Simulation summary

- chalcopyrite MgSiAs2 (I-42d), electrons: PBEsol on HSE06 bands conductivity mass at 300 K (a) 0.33 m_e, conductivity mass at 300 K (c) 0.41 m_e